First-principles data

Tm2MgSe4 (space group Fd-3m)
functional: hybrid DFT (HSE06)
remark: 4f levels left out
calculated direct band gap: 2.23 eV